Simulation summary

| Crystal | Space group | Theory | Remark | E − E(R-3m) [meV atom⁻¹] |
|---|---|---|---|---|
| SeS2 (selenium disulfide) | Pa-3 | SCAN | doubtful: it includes the strain energy of another functional's geometry | 248.5 |